Calculated properties

Q: What does MACE-MPA-0 (machine-learned potential) give for AgLi6BiO6 (R-3m)?
A: The cell volume V (hexagonal axes, Z = 3) is 461.4 Å³.

Task: estimate the PET-OMat-S (machine-learned potential) result for Ba2Al7Si (No. 115).
Answer: cell volume V 234.5 Å³ and number of atoms in the cell 10

Q: What does GGA-PBEsol give for TiMoSi2C4 (No. 156)?
A: The cell volume V (8 atoms) is 92.46 Å³.

Task: estimate the vdW-DF2 result for MoRh2Zn (No. 123).
Answer: cell volume V (4 atoms) 62.07 Å³

Q: What does r2SCAN+rVV10 give for LaWO5 (No. 14)?
A: The cell volume V is 701.7 Å³ and the number of formula units Z is 8.

Q: What does r2SCAN+rVV10 give for KHg4SbTe3 (No. 215)?
A: The cell volume V (Z = 1) is 307.8 Å³.

Task: estimate the GGA-PBE result for cubic lanthanum dihydride.
Answer: cell volume V 181.0 Å³, number of atoms in the cell 12 and volume per atom 15.09 Å³

Task: estimate the LDA result for WZ indium monophosphide.
Answer: cell volume V 98.28 Å³ and number of formula units Z 2

Q: What does BEEF-vdW give for SrMgAl3 (No. 119)?
A: The cell volume V is 236.2 Å³, the number of formula units Z is 2 and the volume per atom is 23.62 Å³.

Task: estimate the MACE-MPA-0 (machine-learned potential) result for Fe3CoNi8 (Pmmm).
Answer: cell volume V 134.1 Å³ and number of formula units Z 1

Task: estimate the r²SCAN result for LaAuSn (No. 186).
Answer: cell volume V (6 atoms) 158.3 Å³

Task: estimate the PET-OMAD-S (machine-learned potential) result for Sr2AlNbO6 (Fm-3m).
Answer: cell volume V 468.8 Å³ and number of formula units Z 4

Task: estimate the r²SCAN result for Sn2GeSeTe2 (No. 156).
Answer: cell volume V 355.9 Å³, number of formula units Z 2 and volume per atom 29.66 Å³

Q: What does rVV10 give for 3R-tantalum disulphide?
A: The cell volume V (hexagonal axes, 9 atoms) is 180.0 Å³ and the volume per atom is 20.00 Å³.

Task: estimate the PET-OMat-S (machine-learned potential) result for Na2TaBiSe6 (No. 148) (remark: doubtful: it relaxed to a cell whose proportions differ from the given one's by over 8%).
Answer: cell volume V (hexagonal axes, Z = 3) 817.6 Å³ and volume per atom 27.25 Å³

Q: What does r²SCAN give for SrO3 (No. 41)?
A: The cell volume V (16 atoms) is 228.0 Å³.

Task: estimate the r²SCAN result for TlSi17Sb (No. 156).
Answer: cell volume V 416.9 Å³, number of formula units Z 1 and volume per atom 21.94 Å³

Task: estimate the GGA-PBEsol result for Ga3Al4BN8 (No. 156).
Answer: cell volume V (16 atoms) 164.2 Å³

Q: What does r2SCAN+rVV10 give for In2SnBi2 (No. 12)?
A: The cell volume V (Z = 4) is 582.4 Å³.

Task: estimate the HSE06 result for Nb2Pd (No. 69).
Answer: cell volume V 199.3 Å³ and number of formula units Z 4

Task: estimate the GGA-PBEsol result for BiInAsSb (No. 160).
Answer: cell volume V (hexagonal axes) 322.6 Å³ and number of atoms in the cell 12

Task: estimate the PET-OMAD-S (machine-learned potential) result for Sc2InGaN4 (R-3m).
Answer: cell volume V (hexagonal axes) 265.4 Å³ and number of formula units Z 3

Q: What does r²SCAN give for Ba6Ge2F (No. 14)?
A: The cell volume V (18 atoms) is 708.1 Å³ and the volume per atom is 39.34 Å³.

Task: estimate the HSE06 result for FrAg2CuSe2 (No. 12).
Answer: cell volume V 423.0 Å³ and number of atoms in the cell 12